Calculations on BaO3Se (P21/m) with PBEsol+D3(BJ) yield a cell volume (10 atoms) of 164.3 Å³.
With DFT-PBEsol, we obtain for AlAs4Ga5N2 (P3m1) a cell volume of 224.7 Å³, a number of atoms in the cell of 12 and a volume per atom of 18.73 Å³.
With MACE-MPA-0 (machine-learned potential), we obtain for Al5As2N3 (Cm) (remark: doubtful: it relaxed to a cell whose proportions differ from the given one's by over 8%) a cell volume (20 atoms) of 293.5 Å³ and a volume per atom of 14.68 Å³.
With DFT-PBEsol, we obtain for AlGaNP (Pmm2) a cell volume (4 atoms) of 60.30 Å³ and a volume per atom of 15.07 Å³.
With SevenNet-0+D3(BJ) (machine-learned potential), we obtain for Al4BiSb3 (P-4m2) a cell volume of 239.2 Å³, a number of formula units Z of 1 and a volume per atom of 29.90 Å³.
With MS-PBEl, we obtain for AlCoPtTi (P4222) a cell volume (16 atoms) of 219.6 Å³.
Calculations on AgCo7Ta4 (C2/m) with PET-OMat-S (machine-learned potential) yield a cell volume of 319.0 Å³ and a number of atoms in the cell of 24.
With MS-PBEl, we obtain for Au3Sb (I4/mmm) a cell volume of 150.9 Å³ and a number of atoms in the cell of 8.
With PET-OMat-S (machine-learned potential), we obtain for O3SnTa (C2) a cell volume of 347.1 Å³ and a number of formula units Z of 4.
Calculations on wurtzite BP with DFT-PBEsol yield a cell volume of 46.20 Å³ and a number of atoms in the cell of 4.
Calculations on Bi2Te3 (C2/m) with GFN1-xTB (tight binding) yield a cell volume (20 atoms) of 552.4 Å³.
With MS1, we obtain for AlB2N3 (P-4m2) a cell volume (12 atoms) of 87.31 Å³.
Calculations on CsGeIBr2 (P4/mmm) with r2SCAN+rVV10 yield a cell volume (5 atoms) of 178.1 Å³ and a volume per atom of 35.62 Å³.
Calculations on LiHgPO4 (P-421m) with DFT-r2SCAN yield a cell volume (14 atoms) of 171.5 Å³.
With DFT-PBEsol, we obtain for MnO3Ti-II a cell volume (hexagonal axes, Z = 6) of 314.0 Å³.
With DFT-r2SCAN, we obtain for Rb2NaTa3O9 (P-3m1) a cell volume of 192.6 Å³, a number of formula units Z of 1 and a volume per atom of 12.84 Å³.
With DFT-PBEsol, we obtain for Ag4S3Se2Te (C2/m) a cell volume (20 atoms) of 388.3 Å³ and a volume per atom of 19.41 Å³.
With r2SCAN+rVV10, we obtain for CsAu3S2 (P-3m1) a cell volume of 166.9 Å³ and a number of formula units Z of 1.
With DFT-HSE06, we obtain for O5Sr2W (P1) a cell volume of 530.2 Å³ and a number of formula units Z of 4.
Calculations on Pt4Ta3V (Fmm2) with r2SCAN+D3(BJ) yield a cell volume of 498.3 Å³ and a number of formula units Z of 4.
Calculations on B2 AlTi (Pm-3m) with DFT (LDA) yield a cell volume of 30.41 Å³ and a number of formula units Z of 1.
Calculations on AlRhRuTi (P4mm) with OFR2 yield a cell volume (4 atoms) of 55.12 Å³ and a volume per atom of 13.78 Å³.
With DFT (LDA), we obtain for zinc-blende CdS (F-43m) a cell volume of 190.8 Å³, a number of formula units Z of 4 and a volume per atom of 23.85 Å³.
Calculations on CCr2Ge MAX phase with vdW-DF2 yield a cell volume (Z = 2) of 97.76 Å³.
Calculations on Pd2Si4Th3 (C2/m) with DFT-r2SCAN yield a cell volume (18 atoms) of 379.1 Å³.
With PET-OMat-S (machine-learned potential), we obtain for rock salt OY a cell volume (Z = 4) of 111.4 Å³.
With rev-vdW-DF2, we obtain for bismuthinite (Bi2S3) a cell volume (Z = 4) of 499.3 Å³ and a volume per atom of 24.97 Å³.
Calculations on Al3Ti2W (P-3m1) with DFT-PBEsol yield a cell volume (Z = 1) of 92.39 Å³.
With DFT-r2SCAN, we obtain for AlB2GaO6 (R-3) a cell volume (hexagonal axes, 30 atoms) of 246.9 Å³.
Calculations on Br3CsPb (I4/mcm) with TPSS yield a cell volume (Z = 4) of 844.9 Å³.
With SCAN+rVV10, we obtain for Al3As2BP2 (Pmm2) a cell volume of 153.1 Å³, a number of atoms in the cell of 8 and a volume per atom of 19.14 Å³.
Calculations on Pb2HfTiO6 (P4/mmm) with BLYP yield a cell volume of 139.7 Å³ and a number of atoms in the cell of 10.